{"formula": "LiY2AlO", "sg": "P4/mmm", "xc": "r²SCAN", "principal component of the electric field gradient at the aluminum site [×10²¹ V/m²]": 0.66, "asymmetry parameter of the electric field gradient at Al": 0.00, "unsigned quadrupole coupling constant (QCC) of Al [MHz]": 2.35, "frequency of the uppermost Al NQR line [MHz]": 0.704, "principal component of the electric field gradient at the oxygen site [×10²¹ V/m²]": 0.11, "asymmetry parameter of the electric field gradient at O": 0.00}
{"formula": "LiMg2In3", "sg": "Cmmm", "xc": "r²SCAN", "principal component of the electric field gradient at the lithium site [×10²¹ V/m²]": 0.01}
{"formula": "LaRhSe", "sg": "P3m1", "xc": "r²SCAN", "principal component of the electric field gradient at the selenium site [×10²¹ V/m²]": -16.1, "asymmetry parameter of the electric field gradient at Se": 0.00}
{"formula": "Na4GeSe4·14H2O", "sg": "C2", "xc": "r2SCAN+rVV10", "principal component of the electric field gradient at the germanium site [×10²¹ V/m²]": 1.52, "asymmetry parameter of the electric field gradient at Ge": 0.47, "unsigned quadrupole coupling constant (QCC) of Ge [MHz]": 7.22, "frequency of the uppermost Ge NQR line [MHz]": 1.18}